Calculated properties

[LDA] Al1 Ba2 Ga1 (No. 160): volume of the unit cell (hexagonal axes) = 443.1 Å³, number of atoms in the cell = 12
[r²SCAN] CsCl-type IrAl: volume of the unit cell (Z = 1) = 26.81 Å³
[r2SCAN+rVV10] C16H18CuO10 (No. 2): volume of the unit cell (Z = 1) = 405.9 Å³, volume per atom = 9.020 Å³
[GGA-PBEsol] Au1 Br1 (No. 63): volume of the unit cell = 175.0 Å³, number of formula units Z = 4
[HISS] Ag1 Au1 Cu2 (No. 123): volume of the unit cell = 59.27 Å³, number of formula units Z = 1, volume per atom = 14.82 Å³
[GGA-PBEsol] As1 Ga1 In1 P1 (No. 160): volume of the unit cell (hexagonal axes) = 288.6 Å³, number of formula units Z = 3
[PET-OMat-S (machine-learned potential)] cubic GaSb: volume of the unit cell (Z = 4) = 240.1 Å³
[LDA] Mg2 Pb1 Se2 Te1 (No. 156): volume of the unit cell = 143.2 Å³, number of formula units Z = 1
[GGA-PBEsol] delafossite YCuO2 (R-3m): volume of the unit cell (hexagonal axes) = 180.4 Å³, number of formula units Z = 3
[SevenNet-0 (machine-learned potential)] Cl1 F3 K2 Pd1 (No. 38): volume of the unit cell (14 atoms) = 294.3 Å³
[MACE-MPA-0 (machine-learned potential)] y-Y2Si2O7: volume of the unit cell = 293.5 Å³, number of atoms in the cell = 22
[r²SCAN] ScPb2NbO6 (Pmm2): volume of the unit cell (Z = 1) = 139.2 Å³
[PET-OMAD-S (machine-learned potential)] Ag1 Cu1 Ga2 Se4 (No. 42): volume of the unit cell = 732.4 Å³, number of atoms in the cell = 32, volume per atom = 22.89 Å³
[r²SCAN] Al4 Cu1 Ir3 Y2 (No. 115): volume of the unit cell (10 atoms) = 176.4 Å³, volume per atom = 17.64 Å³
[PBE0] cubic KNbO3: volume of the unit cell (5 atoms) = 63.02 Å³, volume per atom = 12.60 Å³
[revTPSS] Cs4 Se1 Te3 (No. 6): volume of the unit cell (8 atoms) = 353.6 Å³
[r²SCAN] Y2NiIn (Cmcm): volume of the unit cell (Z = 4) = 377.9 Å³
[r²SCAN] SrRhCu4 (Cmmm): volume of the unit cell = 189.6 Å³, number of atoms in the cell = 12
[SevenNet-0 (machine-learned potential)] Cl6 Rb1 Re1 (No. 148): volume of the unit cell (hexagonal axes, 24 atoms) = 727.2 Å³
[SevenNet-0 (machine-learned potential)] Ni4Cu3 (R3): volume of the unit cell (hexagonal axes, 21 atoms) = 234.7 Å³
[vdW-DF2] O1 Se1 Th1 (No. 129): volume of the unit cell (6 atoms) = 125.0 Å³
[r²SCAN] Al1 Au2 Re1 Si1 (No. 129): volume of the unit cell = 150.7 Å³, number of atoms in the cell = 10
[PET-OMat-S (machine-learned potential)] A-type Eu2O3 (P-3m1): volume of the unit cell (Z = 1) = 74.30 Å³
[r²SCAN] Ba1 Si2 Zn2 (No. 139): volume of the unit cell (Z = 2) = 204.2 Å³